Calculated properties

crystal, space group, case, method, remark, result, experimental value
C4H4BrCsN2O3, P21/c, -, r2SCAN+rVV10, -, bulk over shear modulus 1.87; longitudinal sound speed 3.07 km/s; transverse sound speed 1.72 km/s; mean sound speed 1.91 km/s; Debye temperature 238 K; minimum lattice thermal conductivity 0.63 W/(m K), -
EuMnAlIn2, P4/mmm, -, PET-OMat-S (machine-learned potential), -, bulk modulus 58 GPa, -
Ag6F5, C2/m, -, DFT (r2SCAN), -, states at the Fermi level per eV per atom of its element (Ag 4d) 0.048; states at the Fermi level per eV per atom of its element (F 2p) 0.085, -
Ba2 Co2 O5, Pnma, -, r2SCAN+U, -, computed least direct gap 1.58 eV, -
Ge1 O16 Si7, P3121, -, DFT (r2SCAN), -, mean Bader charge (Ge) 2.61 e; mean Bader charge (Si) 3.36 e; mean Bader charge (O) -1.63 e, -
Ba5As2O2, Ima2, -, r2SCAN + spin-orbit coupling, -, undoped conductivity over relaxation time (900 K) 0.0014 ×10¹⁸ per Ω m s, -
Ba2 Cu1 F2 O2, I4/mmm, shear strain of +3.6% between the [110] and [001] directions, DFT (r2SCAN), -, lowest optical phonon at the zone centre (negative if imaginary) 83.46 cm⁻¹, -
Mn1 Rh1 Te4, P2/c, -, DFT (r2SCAN), -, density 7.23 g/cm³; energy above competing phases 93 meV/atom; cohesive energy 3.31 eV/atom; states at Fermi level 0.56 per eV per atom, -
C40 TaGe2, -, -, PBEsol + spin-orbit coupling, -, superconducting gap 0.22 meV; gap spread 26 %; London penetration depth 65 nm; coherence length 290 nm; Sommerfeld coefficient with phonon enhancement 4.4 mJ/(K² mol of formula units); states of both spins at Fermi level 0.41 per eV per atom, -
Ca3LaP2N, Immm, electrons, r2SCAN + spin-orbit coupling, "The undoped crystal's own electrons and holes change the coefficient by 10 μV/K or more up to 10¹⁸ per cm³ at 900 K, and the second set's often at heavier doping and lower temperature too. Those values hang on the gap, and on giving electrons and holes the same relaxation time. r2SCAN usually makes a gap too narrow. HSE06 gives these bands a gap of 1.41 eV", Seebeck coefficient at 300 K (doping 1e+18 per cm³) -392 μV/K; Seebeck coefficient at 300 K (doping 1e+19 per cm³) -204 μV/K; Seebeck coefficient at 300 K (doping 1e+20 per cm³) -67 μV/K; Seebeck coefficient at 300 K (doping 1e+21 per cm³) -28 μV/K, -
AgBi4Te7, P-3m1, -, r2SCAN+rVV10, -, mean Bader charge (Ag) 0.22 e; mean Bader charge (Bi) 0.75 e; mean Bader charge (Te) -0.46 e, -
Ni2 Sb1 Te1, Pbcm, -, DFT (r2SCAN), -, volume 18 Å³/atom, -
Al2 Mg1 Te4, Fd-3m, -, r2SCAN+rVV10, -, energy of formation -0.6 eV/atom, -
Fe14 Ga1 Mn1, Cmmm, -, DFT (r2SCAN), -, density 7.87 g/cm³; energy above competing phases 37 meV/atom; cohesive energy 4.46 eV/atom; states at Fermi level 0.71 per eV per atom, -
Al2 Ca4 O11 Si2, C2, Ti incorporated on the Al sublattice (Ti(Al)), r2SCAN with HSE06 band edges, -, transition level above valence band (-2/-3) 6.17 eV; transition level below conduction band (-2/-3) 0.40 eV, -
TmVO4, I41/amd, at 300 K, DFT (r2SCAN), -, median free path (heat carriers) 30 nm; median speed (heat carriers) 2.9 km/s; median lifetime (heat carriers) 9.4 ps, -
BiTaF8, P21/m, -, r2SCAN+rVV10, -, energy above hull 10 meV/atom; cohesive energy 4.95 eV/atom; density 6.18 g/cm³; formation energy with spin-orbit coupling -3.090 eV/atom, -
P3 Rb2, Fmmm, -, r2SCAN+rVV10, -, elastic constant (C44) 8.8 GPa; elastic constant (C55) 7.3 GPa; elastic constant (C66) 13.7 GPa, -
FeWB glass (atomic ratio Fe:W:B = 61:5:34), -, -, DFT (r2SCAN), a learned potential made the glass, density 8.00 g/cm³, -
Bi1 Sb3 Te6, R-3m, temperature: 300, r2SCAN+rVV10, -, lattice thermal conductivity in its best direction at 300 K by the Boltzmann equation in r2SCAN 1.63 W/(m K); mean lattice thermal conductivity with one isotope of each element at 300 K by the Boltzmann equation in r2SCAN 1.29 W/(m K); share of the heat-carrying phonons' scattering that is by four-phonon collisions at 300 K by the Boltzmann equation in r2SCAN 7.1 %; free path beyond which half of the heat is carried at 300 K by the Boltzmann equation in r2SCAN 30.6 nm; lattice thermal conductivity along a at 300 K by the Boltzmann equation in r2SCAN 1.63 W/(m K); lattice thermal conductivity along b at 300 K by the Boltzmann equation in r2SCAN 1.63 W/(m K), "thermal conductivity = 1.4 W/(m K) (single crystal, 3.5e+19 carriers per cm³, in the basal plane, 300 K, p-type)"
Ca2 Cu3 P4 Pd1, P-4m2, -, DFT (r2SCAN), -, states at the Fermi level 0.37 per eV per atom, -
Zr2VAl3, R-3m, -, HSE12s, doubtful, lowest optical phonon at the zone centre (negative if imaginary) 137.3 cm⁻¹, -
In2 La1 Pd1, Cmcm, -, DFT (r2SCAN), -, field gradient Vzz (La) 8.54 ×10²¹ V/m²; field gradient's asymmetry (La) 0.18; quadrupole coupling size (La) 42.6 MHz; highest NQR line (La) 9.09 MHz; field gradient Vzz (In) 8.01 ×10²¹ V/m²; field gradient's asymmetry (In) 0.18, -
C4H8N2O6U, C2/c, -, r2SCAN+rVV10 and r2SCAN, -, electron Frohlich coupling 15.6; hole Frohlich coupling 7.27; mean longitudinal polar phonon 44 meV, -
bcc W (100) on a CaPtO3 (011) substrate, -, -, r2SCAN+rVV10, -, shortest distance across 1.88 Å; interface dipole -1.14 eV, -
RaYAgS3, C2/m, -, r2SCAN+rVV10, -, electron mass (along b) 0.34 m_e; electron mass (at 2° from c) 0.41 m_e; electron mass (at 2° from the normal to the bc plane) 1.1 m_e, -
Ca8 Ge1 P2 Sn1, I4/mmm, -, PET-OMat-S (machine-learned potential), -, lowest optical phonon at the zone centre (negative if imaginary) 66.36 cm⁻¹, -
C2 Mo1 Ti1, R3m, -, DFT (r2SCAN), -, rms displacement along one axis at 298 K (Ti) 0.049 Å; rms displacement along one axis at 298 K (Mo) 0.040 Å; rms displacement along one axis at 298 K (C) 0.056 Å, -
Cl6 Cs3 V1, P21/c, -, r2SCAN+U+rVV10, -, "electrons per atom (filled shells, Cs 5p) 6.0; band centre from the valence band top (filled shells, Cs 5p) -6.99 eV; electrons per atom (filled shells, V 3d) 3.3; band centre from the valence band top (filled shells, V 3d) -1.75 eV; electrons per atom (filled shells, Cl 3p) 5.6; band centre from the valence band top (filled shells, Cl 3p) -2.02 eV", -
Ag2 Hg1 S2 Se2 Sn1, Fmm2, -, PET-OMat-S (machine-learned potential), -, volume 27 Å³/atom, -
(101) Ba1 Ca1 Pt1 surface, P4/nmm, slab thickness = 12.2 Å, MACE-MPA-0 (machine-learned potential), -, surface energy 0.5 J/m2, -
B1 Cu1 Se2, Pna21, "F incorporated on the Se sublattice (F(Se)), 4a site at (0.11, 0.14, 0.61)", r2SCAN with HSE06 band edges, -, transition level above valence band (+1/-1) 1.14 eV; transition level below conduction band (+1/-1) 1.47 eV; transition level above valence band (-1/-2) 2.07 eV; transition level below conduction band (-1/-2) 0.54 eV, -